First-principles data

Within r2SCAN+rVV10, Na₃MnNp₂Se₆ in C2/m, no. 12 is found to have a nearest neighbours (Mn–Se) of 2.78 Å, a nearest neighbours (Np–Se) of 2.87 Å and a nearest neighbours (Na–Se) of 2.97 Å.
Within r2SCAN+rVV10, I41/amd Sn(110) on R-3m AgScO2(0001) is found to have a shortest distance across of 2.07 Å and an interface dipole of 1.30 eV.
Within r²SCAN, Mo₂Be₃B₂ in C2/m, no. 12 is found to have an electrons per atom (filled shells, Mo 4d) of 5.2, a band centre from the Fermi level (filled shells, Mo 4d) of -3.28 eV, an electrons per atom (filled shells, B 2p) of 2.4 and a band centre from the Fermi level (filled shells, B 2p) of -4.80 eV.
Zn3Fe8GaO16 in Pm was studied in HSE, where its calculated band gap equals 0.52 eV.
Within r²SCAN, V2CoRhGe2 in Pm is found to have a mean Bader charge (V) of 1.20 e, a mean Bader charge (Co) of -0.81 e, a mean Bader charge (Rh) of -1.18 e and a mean Bader charge (Ge) of -0.20 e.
Sr₅Cr₂N₇ in P-1, no. 2 was studied in r2SCAN shifted to the HSE06 gap, where its refractive index at long wavelengths equals 2.41, its electronic permittivity equals 5.79, its refractive index at 589 nm equals 2.60, its birefringence at long wavelengths equals 0.190, its birefringence at 589 nm equals 0.267 and its onset of direct absorption at 1 per μm equals 2.32 eV.
Within HSE, C12H6CdF2N2O4 in C2/c is found to have a calculated band gap of 4.65 eV.
Within r²SCAN, the (010) surface of InP4N7 in Pmn21 (ending in In (out of InP2) over 2 N, 2 P (out of InP2) and 3 N, from the bulk band edges) is found to have a surface ionization energy of 5.40 eV.
An aluminum substitutional on silicon in ordered CdSiAs₀.₅P₁.₅ in C2, no. 5 (at the defect's most favorable μ limit) was studied in r2SCAN with HSE06 band edges, where its formation energy with Fermi level in mid gap equals 0.27 eV.
elemental nitrogen in P6₃/mmc, no. 194 (1.5 GPa) was studied in HSE06+BSE, where its binding energy of the lowest direct exciton equals 5.356 eV, its energy of the lowest bright exciton equals 7.271 eV and its refractive index at 589 nm with excitons equals 1.454. As measured, N2 (solid) at ambient pressure has a refractive index of 1.22 (4 K).
Within r2SCAN+U+rVV10, Ni2ZrRuCl12 in P312 is found to have a volume of 23.2 Å³ per atom.
Within GGA-PBEsol, Bi₂In₂S₅O in P1, no. 1 (-2.25% biaxial (010) strain at constant perpendicular cell length) is found to have an energy relative to the unstrained cell of 11.99 meV/atom and a mean in-plane stress, positive in tension of -3.917 GPa.
the BaYAgSe₂S(0 1 1) surface in Cmcm, no. 63 (top layer Ag, then Se, from the bulk band edges) was studied in HSE, where its surface ionization energy equals 5.70 eV.
Sr₃Pd₄Si₄ in Immm, no. 71 was studied in r²SCAN, where its unscreened plasma energy of free electrons equals 3.88 eV, its least unscreened plasma energy over polarisations equals 2.50 eV, its lowest plasmon equals 13.14 eV, its plasmonic quality −ε1/ε2 at 633 nm equals 0.75 and its sunlight absorbed by an opaque piece equals 40 %.
non-crystalline B₂₀.₃Si₁₉.₅O₄₂.₂N₁₈.₁ was studied in r2SCAN+rVV10 (remark: a learned potential made the glass), where its harmonic heat capacity (100 K) equals 0.252 J/(g K), its harmonic heat capacity (150 K) equals 0.406 J/(g K), its harmonic heat capacity (200 K) equals 0.546 J/(g K), its harmonic heat capacity (250 K) equals 0.671 J/(g K), its harmonic heat capacity (300 K) equals 0.780 J/(g K) and its harmonic heat capacity (400 K) equals 0.955 J/(g K).
CaLaFeO₄ in I4mm, no. 107 was studied in r2SCAN+U shifted to the HSE06 gap, where its onset of direct absorption at 1 per μm equals 3.80 eV, its calculated onset above band gap equals 0.14 eV, its onset of direct absorption at 10 per μm equals 4.28 eV, its direct absorption at 589 nm equals 0.00 per μm and its efficiency of an ideal solar cell 0.5 μm thick by direct absorption equals 0.3 %.
ordered Ga₁.₅Al₀.₅NP in Cm, no. 8 (under uniaxial strain of +1.5% in the [010] direction, other dimensions fixed) was studied in PET-OMat-S+D3(BJ) (machine-learned potential), where its lowest optical phonon at the zone centre (negative if imaginary) equals 83.94 cm⁻¹.
YClBr₂ in C2/m, no. 12 ((001) plane strained biaxially by +2.25%) was studied in HSE06+D3, where its volume equals 36.6 Å³ per atom.
HfZrO in P3m1, no. 156 was studied in r²SCAN, where its electrons per atom (filled shells, Hf 5d) equals 2.7, its band centre from the Fermi level (filled shells, Hf 5d) equals -2.36 eV, its electrons per atom (filled shells, Zr 4d) equals 2.9, its band centre from the Fermi level (filled shells, Zr 4d) equals -2.11 eV, its electrons per atom (filled shells, O 2p) equals 4.9 and its band centre from the Fermi level (filled shells, O 2p) equals -7.30 eV.
Within r²SCAN, SrAlTcO₅ in C2/c, no. 15 is found to have a field gradient Vzz (Sr) of 9.43 ×10²¹ V/m², a field gradient's asymmetry (Sr) of 0.38, a quadrupole coupling size (Sr) of 69.5 MHz, a highest NQR line (Sr) of 11.5 MHz, a field gradient Vzz (Al) of 0.70 ×10²¹ V/m² and a field gradient's asymmetry (Al) of 0.01.
Na₇NbP₄ in Pmn2₁, no. 31 was studied in r²SCAN, where its volume equals 22.2 Å³ per atom.
Within r2SCAN+U, CuZnP₄O₁₂ in C2/c, no. 15 is found to have a net moment of 0.00 μB per atom.
Ca₂AuIn in P4/mmm, no. 123 was studied in r²SCAN, where its field gradient Vzz (Ca) equals -0.13 ×10²¹ V/m², its field gradient's asymmetry (Ca) equals 0.00, its quadrupole coupling size (Ca) equals 0.130 MHz, its highest NQR line (Ca) equals 0.028 MHz, its field gradient Vzz (In) equals -9.56 ×10²¹ V/m² and its field gradient's asymmetry (In) equals 0.00.
Within r2SCAN+rVV10 shifted to the HSE06 gap, C₁₂H₁₈ClIrO in P-1, no. 2 is found to have a refractive index at long wavelengths of 1.77, an electronic permittivity of 3.13, a refractive index at 589 nm of 1.81, a birefringence at long wavelengths of 0.160, a birefringence at 589 nm of 0.186 and a Abbe number of 30.